formula  space group  theory  remark  result
La3Cu4Ga4  I-43m  DFT-PBEsol  -  unit cell volume 428.0 Å³; number of formula units Z 2
orthorhombic Ca3Mn2O7  Cmc21  PBE+U  -  unit cell volume (48 atoms) 555.8 Å³
Mo2SiGe  P21  DFT (r2SCAN)  -  unit cell volume 118.8 Å³; number of atoms in the cell 8; volume per atom 14.85 Å³
ordered Mg0.5Zn0.5Se  P-4m2  DFT-PBEsol  -  unit cell volume 96.96 Å³; number of atoms in the cell 4
CsNa2CuO2  I4/mmm  DFT-PBEsol  -  unit cell volume 209.9 Å³; number of atoms in the cell 12
RuNiSi2  P4/mmm  DFT-PBE  -  unit cell volume 48.08 Å³; number of formula units Z 1; volume per atom 12.02 Å³
CrCuAl  P4/nmm  BEEF-vdW  -  unit cell volume (Z = 2) 76.31 Å³
YTl  Cmcm  DFT (r2SCAN)  -  unit cell volume 227.2 Å³; number of atoms in the cell 8
WAs2  C2/m  MACE-MPA-0 (machine-learned potential)  -  unit cell volume (12 atoms) 208.9 Å³
TlAg2AuS2  C2/c  DFT (r2SCAN)  -  unit cell volume (Z = 4) 620.6 Å³
Rb2K2AgAuSb2  Pm  DFT (r2SCAN)  -  unit cell volume 577.2 Å³; number of atoms in the cell 16
HgGaSe  P-6m2  MACE-MPA-0 (machine-learned potential)  -  unit cell volume (6 atoms) 189.0 Å³
IrGe  Pnma  PET-MAD-S 1.6 (machine-learned potential)  -  unit cell volume (8 atoms) 125.7 Å³
Zr2Si2TeSe  P4mm  DFT-PBEsol  -  unit cell volume 117.1 Å³; number of formula units Z 1
TiICl2  P-1  r²SCAN+U  -  unit cell volume 252.3 Å³; number of formula units Z 2
chalcopyrite BeGeAs2  -  r²SCAN+rVV10  -  unit cell volume (16 atoms) 314.1 Å³
SrN3Cl  P21/m  N12  -  unit cell volume 167.7 Å³; number of atoms in the cell 10
LaRuCoAs2  I-4m2  MACE-MPA-0 (machine-learned potential)  -  unit cell volume (Z = 2) 186.3 Å³
wurtz-stannite MgCu2SiSe4  -  DFT (r2SCAN)  -  unit cell volume 351.4 Å³; number of formula units Z 2; volume per atom 21.97 Å³
pyrite FeS2  Pa-3  r²SCAN0  -  unit cell volume (12 atoms) 163.1 Å³
HfTaNb2C4  R3m  PET-MAD-S 1.6 (machine-learned potential)  -  unit cell volume (hexagonal axes, 24 atoms) 276.3 Å³
V  Im-3m  rSCAN  -  unit cell volume (2 atoms) 26.44 Å³
WHfTiS6  P312  DFT (LDA)  doubtful  unit cell volume 166.2 Å³; number of formula units Z 1
BaCa2MgO  P4/mmm  DFT-PBEsol  -  unit cell volume (5 atoms) 133.7 Å³